Calculated properties

Within PBEsol, Ti3Pt3Ge2Si in P-62m is found to have a unit cell volume (Z = 1) of 135.6 Å³. MgIn4As4Se in R3m was studied in PET-OMAD-S+D3(BJ) (machine-learned potential), where its unit cell volume (hexagonal axes, 30 atoms) equals 813.0 Å³. Within r²SCAN, ZrSnGe in Cmcm is found to have a cell volume of 247.3 Å³ and a number of atoms in the cell of 12. Within rev-vdW-DF2, TaPtTe4 in P2/m is found to have a cell volume (6 atoms) of 163.2 Å³ and a volume per atom of 27.21 Å³. Ba2CaSeO6 in Fm-3m was studied in PBE, where its conventional cell volume equals 567.6 Å³, its number of formula units Z equals 4 and its volume per atom equals 14.19 Å³. Within r²SCAN, SrNiSi3 in I4mm is found to have a unit cell volume (10 atoms) of 170.2 Å³. La3CuSi2 in Pnma was studied in r2SCAN+rVV10, where its cell volume V equals 623.8 Å³ and its number of formula units Z equals 4. Zr3Pd4Bi3As in I222 was studied in HSE06, where its unit cell volume (22 atoms) equals 506.0 Å³. NbPd4Au3 in I4/mmm was studied in PET-OMat-S (machine-learned potential), where its conventional cell volume equals 264.3 Å³ and its number of atoms in the cell equals 16. Pb3SnSe4 in Cmmm was studied in PBEsol, where its volume of the unit cell equals 446.0 Å³ and its number of formula units Z equals 2. rutile TiO2 in P42/mnm was studied in MACE-MPA-0+D3(BJ) (machine-learned potential), where its volume of the unit cell (Z = 2) equals 62.86 Å³. Within r²SCAN, TaVGe2 in Pbam is found to have a volume of the unit cell of 732.0 Å³ and a number of formula units Z of 12. SrPbTi2O6 in P4/mmm was studied in PET-MAD-S 1.6 (machine-learned potential), where its unit cell volume (Z = 1) equals 120.2 Å³ and its volume per atom equals 12.02 Å³. UFe2P2 in I4/mmm was studied in PBE, where its conventional cell volume equals 135.8 Å³, its number of atoms in the cell equals 10 and its volume per atom equals 13.58 Å³. Y2Te5 in Cmcm was studied in r2SCAN+D4, where its unit cell volume equals 831.6 Å³ and its number of formula units Z equals 4. Within r2SCAN+U, ordered W0.5Mo0.5O3 in P1 is found to have a volume of the conventional unit cell (16 atoms) of 212.8 Å³.